WRuCu2 intermetallic [Cmcm, no. 63] / PET-MAD-S 1.6 (machine-learned potential) / lowest optical phonon frequency at Γ (imaginary shown as negative): 37.95 cm-1
Mn2FeCoAl8 intermetallic [I4/mmm, no. 139] / r2SCAN meta-GGA (remark: doubtful) / lowest optical phonon frequency at Γ (imaginary shown as negative): 13.48 cm-1
YPd7 intermetallic [Fm-3m, no. 225] / HSE12 / lowest optical phonon frequency at Γ (imaginary shown as negative): 80.53 cm-1
VIr intermetallic [Pmma, no. 51], on the lattice of CrIr / PET-OMAD-S (machine-learned potential) / lowest optical phonon frequency at Γ (imaginary shown as negative): 125.0 cm-1